crystal & symmetry & system & theory & remark & result & measured \\
\hline
cubic Ba$_2$NbMoO$_6$ & Fm$\bar{3}$m & transition: Néel & r2SCAN+U fit to orders & - & Weiss constant from a fit to ordered spin states -444 K & - \\
cubic Li$_2$PdAl & F$\bar{4}$3m & - & PBEsol & without LO-TO splitting & top zone-centre optical mode 439 cm-1 & - \\
tetragonal Cs$_2$PtP$_2$ & I4/mmm & - & HSE06 & - & theoretical minimum vertical gap between the valence and conduction bands 1.04 eV & - \\
Al4SbP3 & P-43m & - & LDA (VWN) & doubtful: it includes the strain energy of another functional's geometry & excess enthalpy over a mechanical mixture of F$\bar{4}$3m AlSb and F$\bar{4}$3m AlP 56.89 meV per atom & - \\
orthorhombic Rb$_2$Pt$_3$S$_4$ & Fmmm & - & r2SCAN+rVV10 & - & bulk elastic modulus 33 GPa & - \\
GaSeBr & Pnnm & - & HSE06+D3 & - & theoretical minimum vertical gap between the valence and conduction bands 3.22 eV; calculated density 4.74 g cm⁻³; E$_{hull}$ (compound itself excluded from the hull) 9 meV per atom & GaSeBr (phase not stated): density 3.96 g/cm³ \\
tetragonal B$_3$N$_2$As & I$\bar{4}$m2 & biaxial ε$_∥$ = +1.6%, (001) plane & PBE & - & average volume per atom 8.5 A^3/atom & - \\
60 nm grain size Al–0.25% Y with Σ5(310) CSL boundaries & - & - & PBE with saddles & - & E$_a$ of the host metal in the covered GB 1.13 eV; intragranular solute content X$_g$ 0.037 at%; energy change on segregation -1.39 eV; base-10 logarithm of the lifetime in hours 3.55 & - \\
2H-carborundum & - & biaxial ε$_∥$ = +3%, (0001) plane & PBEsol & - & theoretical energy gap 2.20 eV & unstrained SiC (2H, P63mc): band gap 3.2 eV \\
MnP-type WP & Pnma & - & phonons alone in PBEsol, at 300 K & - & electron λ$_{mfp}$(300 K) 4.9 nm & - \\
cubic IrSn$_2$ & Fm$\bar{3}$m & - & r²SCAN & - & theoretical energy gap 0.00 eV & band gap 0 eV (a metal, no gap) \\
orthorhombic lead zirconate titanate 50/50 (Pb$_2$ZrTiO$_6$) & Pmm2 & - & LDA+U & - & wavenumber of the lowest-lying optical phonon at the Brillouin zone centre (negative if imaginary) 20.72 cm-1 & - \\